Computed values

r2SCAN+rVV10 predicts that Rb₅SiAs₃ in No. 62 has a bulk over shear modulus of 1.94, a longitudinal sound speed of 2.96 km/s, a transverse sound speed of 1.64 km/s, a mean sound speed of 1.82 km/s, a Debye temperature of 168 K and a minimum lattice thermal conductivity of 0.33 W/(m K).
r2SCAN+rVV10 predicts that YTl₃Sb₂Te₆ in No. 12 has an energy above hull of 5 meV/atom, a cohesive energy of 3.24 eV/atom, a density of 7.02 g/cm³ and a formation energy with spin-orbit coupling of -0.535 eV/atom.
r2SCAN+rVV10 predicts that Sr2LaSe3 in P-3m1 has a reflectance (450 nm) of 13 %, a reflectance (550 nm) of 7 %, a reflectance (633 nm) of 16 % and a reflectance (650 nm) of 17 %.
TASK predicts that Ta incorporated on the Hf sublattice (Ta_{Hf}) in a sheet of HfSHBr (site fraction 1/9) has a net spin moment of the cell of 1 μB and a largest spin moment on one atom of 0.698 μB.
r²SCAN gives AlAg₅ in No. 189 a plasma frequency of 7.67 eV, a rms Fermi velocity of 12.9 ×10⁵ m/s, a resistivity times mean free path of 10.9 ×10⁻¹⁶ Ω m², a lowest plasma frequency of 7.20 eV, a highest plasma frequency of 8.53 eV and a resistivity times mean free path along best axis of 9.10 ×10⁻¹⁶ Ω m².
r²SCAN predicts that VCuO₃F in No. 2 has an elastic constant (C44) of 51.7 GPa, an elastic constant (C55) of 45.6 GPa, an elastic constant (C66) of 70.9 GPa, an elastic constant (C14) of -5.5 GPa, an elastic constant (C15) of 12.8 GPa and an elastic constant (C16) of -39.8 GPa.
r²SCAN predicts that InGeAsS in No. 156 (remark: signs depend on the cell's orientation) has a second-harmonic coefficient (d33) of 68.2 pm/V, a second-harmonic coefficient (d31) of 47.0 pm/V and a second-harmonic coefficient (d22) of 46.3 pm/V.
r²SCAN predicts that BaPbTe2 in R-3m has a mean electron effective mass of 0.24 electron masses.
HSE06 + SOC predicts that free carriers (electrons) in In₂Mg₃F₈ in No. 12 has a Seebeck coefficient at 900 K (doping 1e+18 per cm³) of -716 μV/K, a Seebeck coefficient at 900 K (doping 1e+19 per cm³) of -517 μV/K, a Seebeck coefficient at 900 K (doping 1e+20 per cm³) of -320 μV/K and a Seebeck coefficient at 900 K (doping 1e+21 per cm³) of -132 μV/K.
r2SCAN+rVV10 gives RbNaI2 in R-3m an energy above hull of 18 meV/atom, a cohesive energy of 2.79 eV/atom, a density of 3.75 g/cm³ and a formation energy with spin-orbit coupling of -1.559 eV/atom.
r²SCAN gives Sr₆BiAlB₆O₁₈ in No. 148 a percent change of axes for 1 percent of volume (a) of 0.41 and a percent change of axes for 1 percent of volume (c) of 0.18.
r²SCAN predicts that amorphous 63SiO₂-19TiO₂-18BaO (mol%) (remark: a learned potential made the glass) has a static dielectric constant of 7.983.
r2SCAN+rVV10 predicts that C16H14O6Zn in P21 has an electron mass (along b) of 5.3 m_e and an electron mass (along a) of 5.8 m_e.
GGA-PBEsol gives Ga₉NAs₈ in No. 157 a lowest optical phonon at the zone centre (negative if imaginary) of 53.40 cm⁻¹.
r²SCAN gives GaPtScGe in No. 12 a nearest neighbours (Ge–Ge) of 2.51 Å, a nearest neighbours (Pt–Ga) of 2.57 Å and a nearest neighbours (Sc–Pt) of 2.80 Å.
r2SCAN+rVV10 gives trigonal Te in P3121 (at 300 K) a lattice thermal conductivity (a) of 1.2 W/(m K), a lattice thermal conductivity (b) of 1.2 W/(m K) and a lattice thermal conductivity (c) of 2.5 W/(m K). In the lab, it shows a thermal conductivity of 2 W/(m K) (single crystal, in the basal plane) and a thermal conductivity of 3.38 W/(m K) (trigonal, single crystal, along c, 298 K).